Calculated properties

[r²SCAN] rhombohedral La2CF [R-3m]: minimum La–C interatomic distance = 2.62 Å, minimum La–F interatomic distance = 2.77 Å
[r2SCAN+rVV10 shifted to the HSE06 gap] trigonal RbCaBiBr6 (rubidium calcium bismuth bromide) [P312]: direct optical absorption onset E_onset at 1 μm⁻¹ = 4.35 eV, calculated absorption onset energy minus bandgap = 0.00 eV, direct optical absorption onset E_onset at 10 μm⁻¹ = 4.51 eV, coefficient of direct absorption for 589 nm light = 0.00 per μm, ideal solar cell efficiency η (thickness L = 0.5 μm, direct absorption) = 0.0 %
[r2SCAN+U] rhombohedral MgMnO2 (magnesium manganese oxide) [R-3m]: formation enthalpy = -2.49 eV/atom
[r²SCAN] monoclinic NbPd2Cu2 intermetallic [C2/m]: unscreened Drude ħω_p = 3.47 eV, minimum Drude plasma frequency over polarization directions = 2.32 eV, lowest plasmon energy = 11.84 eV, solar absorptivity of the opaque material = 43 %, T_vis of a 10 nm film = 19 %, spectral width of the indefinite-permittivity range = 0.00 eV